rucklidgeite (PbBi2Te4) (R-3m, No. 166) by HSE06+SOC → a-axis Seebeck coefficient α_a (undoped, T = 300 K) -63 μV K⁻¹, a-axis Seebeck coefficient α_a (undoped, T = 600 K) 4 μV K⁻¹, intrinsic Seebeck coefficient along the c axis at 300 K 281 μV K⁻¹, intrinsic Seebeck coefficient along the c axis at 600 K 310 μV K⁻¹, intrinsic Seebeck coefficient along the c axis at 900 K 272 μV K⁻¹
BaTiTeO6 (P-31c, No. 163), absolute temperature 600 K by r2SCAN meta-GGA → lattice thermal conductivity κ_L in the a direction 2.9 W/(m K), b-direction phonon thermal conductivity k_ph 2.9 W/(m K), κ_L,c 1.7 W/(m K)
Sc4AsP2 (Cmcm) by r2SCAN meta-GGA → theoretical energy gap 0.0 eV
Ti4TaIr3 (Im-3m), (111) surface by r2SCAN meta-GGA → specific surface energy 2.6 J/m2
Sr6Fe(CN2)2N3 (P2_12_12, No. 18) by r2SCAN meta-GGA → principal EFG component V_zz at the Fe site -15.9 ×10²¹ V/m², electric field gradient asymmetry η at the iron nucleus 0.10, principal EFG component V_zz at the C site -3.81 ×10²¹ V/m², electric field gradient asymmetry η at the carbon nucleus 0.05
CaNbGe3 (P6_3/mmc, No. 194) by r2SCAN meta-GGA → real part of the dielectric function at 633 nm 6.1, imaginary relative permittivity (2nk) at 633 nm 21
olivine-type Mg2SiSe4, point defect Se_{i} by r²SCAN with HSE06 band edges → no. of unpaired e⁻ (charge +2) 0.00, no. of unpaired e⁻ (charge +1) 1, no. of unpaired e⁻ (charge 0) 0.00, no. of unpaired e⁻ (charge -2) 0.00
Li5CuO4 (C2/m, No. 12) by LDA+U → conduction-band effective mass 1.13 mₑ
Na3ScPu2S6 (C2/m, No. 12) by r2SCAN meta-GGA → magnitude of the spin contribution to the plutonium magnetic moment in the presence of SOC 4.52 μ_B
film of MgSiAs2(100) [I-42d] on Si(110) [Fd-3m], fit 2 by r²SCAN+rVV10 → work of interfacial separation 1.64 J/m2, minimum interfacial distance 2.32 Å, interface dipole Δ -0.411 eV
Al5C3N (P6_3mc, No. 186), biaxial ε_∥ = +1%, (0001) plane by r2SCAN meta-GGA → lattice constant a 3.322 Å, lattice parameter c 21.62 Å, theoretical density 2.973 g/cm3, mean NN distance 1.930 Å, minimum distance from Al to its nearest neighbors 1.840 Å, maximum first-shell Al–neighbour separation r_max 2.124 Å [expt.: unstrained Al5C3N (P63mc): density = 3.039 g/cm³ (X-ray density, X-ray diffraction); unstrained Al5C3N (hexagonal, P63mc): a = 3.287, c = 21.59 Å]
BaLaN4 (C2, No. 5) by r2SCAN meta-GGA → small-sphere absorption in water over the 400–700 nm range 40 μm²/μm³, small-sphere absorption in water over the 700–1350 nm range 8.1 μm²/μm³
MgMn(CO3)2 (R-3, No. 148) by r²SCAN+U → largest local moment 4.32 μ_B, μ_0M 0.00 T, magnetic energy difference ΔE = E_other − E_FM (lowest-energy other order) -1 meV per magnetic atom
film of NiSi(001) [Pnma] on ZrGeO4(001) [I4_1/a] by r²SCAN+rVV10 → minimum interfacial distance 1.62 Å, interface dipole Δ 0.773 eV
LiMg2NS (P4/mmm, No. 123) by DFT-LDA (remark: without LO-TO splitting) → maximum zone-center phonon frequency (no LO-TO splitting) 705 cm-1
cubic Sc2O3 (Ia-3), Al on Sc's site next to N on O's site by HSE06 hybrid DFT (remark: Al_Sc–N_O(+5) can rearrange into a lower defect; the host may rearrange around Al_Sc–N_O(+5)) → total magnetization for charge state q = +5 0 μ_B